Simulation summary

Task: estimate the DFT (PBEsol) result for Al2Li2SSe3 (C2).
Answer: unit cell volume 352.6 Å³ and number of formula units Z 2

Q: What does r2SCAN meta-GGA give for AuMo (Pmmn)?
A: The cell volume (4 atoms) is 66.22 Å³.

Q: What does r2SCAN+rVV10 give for HgPb4Te5 (P3m1)?
A: The cell volume V (Z = 1) is 347.8 Å³.

Task: estimate the DFT (PBE) result for TaCu3Se3S (R3m).
Answer: cell volume V (hexagonal axes) 552.6 Å³ and number of atoms in the cell 24

Q: What does r2SCAN+rVV10 give for AgRbCl3 (I4/mmm)?
A: The volume of the unit cell (20 atoms) is 515.4 Å³.

Task: estimate the r2SCAN+U result for MgNiRhO4 (Imma).
Answer: volume of the unit cell 300.7 Å³ and number of formula units Z 4

Task: estimate the r2SCAN+rVV10 result for rock salt tin(II) sulfide.
Answer: volume of the unit cell (8 atoms) 194.4 Å³

Q: What does MACE-MPA-0+D3(BJ) (machine-learned potential) give for Ga2TeSe (R3m)?
A: The conventional cell volume (hexagonal axes, 12 atoms) is 323.5 Å³.

Task: estimate the DFT (PBEsol) result for CaRbCsH4 (Cmcm).
Answer: unit-cell volume 600.9 Å³ and number of formula units Z 4

Q: What does r2SCAN meta-GGA give for AlReGe (P4/nmm)?
A: The volume of the unit cell is 86.22 Å³ and the number of atoms in the cell is 6.

Q: What does r2SCAN+rVV10 give for C32H22F2N6NiS4 (P-1)?
A: The unit cell volume is 727.6 Å³ and the number of atoms in the cell is 67.

Q: What does r2SCAN meta-GGA give for SnCuAg (I4/mmm)?
A: The cell volume (12 atoms) is 221.1 Å³.

Q: What does N12 give for ZnCo2Sc3 (P4/mmm)?
A: The unit cell volume is 94.75 Å³ and the number of formula units Z is 1.

Task: estimate the r2SCAN meta-GGA result for Th2La (P-3m1).
Answer: unit cell volume 99.27 Å³ and number of atoms in the cell 3

Q: What does HSE06 hybrid DFT give for Cs3SO4Cl (P-43m)?
A: The unit-cell volume (Z = 1) is 258.9 Å³ and the volume per atom is 28.77 Å³.

Task: estimate the r2SCAN meta-GGA result for Bi3LaO6 (P2/c).
Answer: unit cell volume (Z = 2) 371.2 Å³

Q: What does r2SCAN meta-GGA give for OsLiO4 (I-4m2)?
A: The conventional cell volume is 300.2 Å³ and the number of atoms in the cell is 12.

Q: What does DFT-LDA give for SnCdTe2 (P4/mmm)?
A: The cell volume V (4 atoms) is 111.3 Å³ and the volume per atom is 27.81 Å³.

Task: estimate the r2SCAN+rVV10 result for C10H10AuN2S8 (P-1).
Answer: cell volume 809.1 Å³, number of atoms in the cell 62 and volume per atom 13.05 Å³

Q: What does DFT (PBEsol) give for In3MgCo (Pm-3m)?
A: The unit cell volume (Z = 1) is 116.8 Å³ and the volume per atom is 23.36 Å³.

Q: What does rigid-ion Morse (force field) give for nickel chromite (Fd-3m)?
A: The unit cell volume (56 atoms) is 587.9 Å³ and the volume per atom is 10.50 Å³.

Q: What does r2SCAN meta-GGA give for AlW2HfC2 (P63/mmc)?
A: The cell volume (Z = 2) is 154.6 Å³.

Q: What does r2SCAN meta-GGA give for Ni9FeNb2 (P4/mmm)?
A: The unit cell volume is 140.2 Å³, the number of formula units Z is 1 and the volume per atom is 11.68 Å³.

Q: What does r2SCAN+rVV10 give for Sn2TeS3 (C2/m)?
A: The volume of the unit cell is 616.8 Å³ and the number of atoms in the cell is 24.